Compound; Symmetry; Functional; Saturation magnetization [T]
MnAl2Sb2(PO4)6; R-3; r2SCAN+U; 0.14